When yttrium nickel palladium oxide (Y2NiPdO6) (P2_1/c) (temp. 300 K) is calculated with r²SCAN+U, the frequency below which phonons contribute 50% of κ_L is 67 cm⁻¹ and the frequency below which phonons contribute 90% of κ_L is 206 cm⁻¹. When MgZrNi3ZnSb3 (Cm) is calculated with r²SCAN+rVV10, the D_calc is 7.37 g cm⁻³, the energy relative to competing phases is 39 meV/atom, the atomization energy per atom is 4.13 eV/atom and the N(E_F) is 0.31 per eV per atom. We ran r²SCAN on Y3Zn3Si2 (Cmcm) and found that its bulk modulus is 81 GPa. We ran r²SCAN on V4W4Mo3 intermetallic (C2/m) and found that its (ρλ)_max (worst transport axis) is 11.8 ×10⁻¹⁶ Ω m². When AlGaTe3 (Pmm2) (2 + 2 superlattice) is calculated with r²SCAN, the onset of the high-absorption region (α ≥ 10/μm) is 2.805 eV, the optical reflectivity at a wavelength of 589 nm is 25.95 %, the n at 589 nm is 3.075, the imaginary refractive index (589 nm) is 0.073, the n at 193 nm is 1.633 and the imaginary refractive index (193 nm) is 2.161. We ran r²SCAN on Sr2Zn3Ga5 (P-4m2) and found that its Young's modulus E is 76.8 GPa, its transverse contraction ratio is 0.28, its D_calc is 5.87 g cm⁻³ and its hydrostatic bulk modulus is 58.2 GPa. We ran HSE on the Ge 3d5/2 XPS peak of clinoenstatite-type magnesium metagermanate and found that its VBM-referenced binding energy (BE) is 28.95 eV. We ran GGA-PBEsol on the (111) surface of L12 Pt3Sn (Pm-3m) (11.6 Å film) and found that its density of states within about 0.2 eV of the Fermi energy is 0.754 states/eV per atom.